Computed values

PBEsol run on V3Ti4N7 (C2/m) finished: conventional cell volume = 250.3 Å³, number of formula units Z = 2, volume per atom = 8.941 Å³
MACE-MPA-0 (machine-learned potential) run on RbSbO2 (C2/c) finished: conventional cell volume (Z = 4) = 356.1 Å³
LDA run on In3Ag2Au (Amm2) finished: conventional cell volume = 232.2 Å³, number of formula units Z = 2
LDA run on Ga4AlNAs4 (R3m) finished: conventional cell volume (hexagonal axes) = 596.1 Å³, number of atoms in the cell = 30
r²SCAN+rVV10 run on GaCuI4 (I-4) finished: conventional cell volume = 422.6 Å³, number of atoms in the cell = 12
r²SCAN+D3(BJ) run on SbSc3Se6 (P21/m) finished: conventional cell volume (Z = 2) = 472.5 Å³
PET-OMat-S (machine-learned potential) run on PtNiRh2Ge2 (P-4m2) finished: conventional cell volume (Z = 1) = 93.50 Å³, volume per atom = 15.58 Å³
PET-MAD-S 1.6 (machine-learned potential) run on Na3OI (Pm-3m) finished: conventional cell volume = 101.7 Å³, number of formula units Z = 1
MACE-MPA-0 (machine-learned potential) run on Ni12Nb3Ta (Immm) finished: conventional cell volume (32 atoms) = 401.3 Å³
r2SCAN run on BiAg2SrBaSb (Imm2) finished: conventional cell volume = 746.5 Å³, number of formula units Z = 4
WC run on CsTlSnCl6 (F-43m) finished: conventional cell volume = 1030 Å³, number of atoms in the cell = 36
r2SCAN run on TcZnO3 (Pca21) finished: conventional cell volume = 420.0 Å³, number of formula units Z = 8
HSE06+D3 run on osmium diselenide (OsSe2) (Pa-3) finished: conventional cell volume (Z = 4) = 202.9 Å³
r²SCAN+rVV10 run on ZrAsSe (P4/nmm) finished: conventional cell volume (Z = 2) = 118.0 Å³, volume per atom = 19.66 Å³
PBE+U run on V2CuSrF11 (I4/m) finished: conventional cell volume = 697.8 Å³, number of atoms in the cell = 60
r2SCAN run on MoTi3 (Immm) finished: conventional cell volume = 133.0 Å³, number of formula units Z = 2, volume per atom = 16.62 Å³
r2SCAN run on BCAO (BaCo2(AsO4)2) (R-3) finished: conventional cell volume (hexagonal axes) = 509.7 Å³, number of atoms in the cell = 39, volume per atom = 13.07 Å³
MEAM (force field) run on FeCoMn (Pnma) finished: conventional cell volume (12 atoms) = 139.2 Å³
r2SCAN run on AgLiB2S5 (C2221) finished: conventional cell volume (36 atoms) = 739.1 Å³, volume per atom = 20.53 Å³
r2SCAN run on IrMgH (P4/mmm) finished: conventional cell volume = 32.79 Å³, number of formula units Z = 1
r²SCAN+rVV10 run on GaInSe3 (Cc) finished: conventional cell volume (Z = 4) = 535.2 Å³
r2SCAN run on SnPdCu (I4/mmm) finished: conventional cell volume = 199.4 Å³, number of atoms in the cell = 12
r2SCAN run on Ag4SeSO8 (F222) finished: conventional cell volume = 795.8 Å³, number of atoms in the cell = 56
PET-OMAD-S (machine-learned potential) run on AuSn3Sb (P21/c) finished: conventional cell volume = 531.9 Å³, number of atoms in the cell = 20